Computed values

Q: What does DFT-r2SCAN give for cubic AgCo2Te4 [Fd-3m]?
A: The ΔH_f is -0.14 eV per atom.

Task: estimate the DFT-PBEsol result for trigonal Hg3Se2Te [P3m1].
Answer: ΔH_f -0.20 eV per atom

Task: estimate the SOGGA result for Mg8TiSi3O16 [Pm] (remark: doubtful: it includes the strain energy of another functional's geometry).
Answer: ΔH_f -2.85 eV per atom

Q: What does N12 give for SrRhIrGe2 [I-4m2]?
A: The ΔH_f is -0.71 eV per atom.

Task: estimate the DFT-r2SCAN result for rhombohedral La3O6Y [R-3].
Answer: ΔH_f -3.74 eV per atom

Q: What does DFT-PBEsol give for orthorhombic BMoTa [Cmcm]?
A: The ΔH_f is -0.58 eV per atom.

Q: What does DFT-r2SCAN give for monoclinic Bi2InTi8 [C2/m]?
A: The ΔH_f is -0.17 eV per atom.

Task: estimate the r²SCAN+D3(BJ) result for trigonal S3SeTi2 [P-3m1].
Answer: ΔH_f -1.52 eV per atom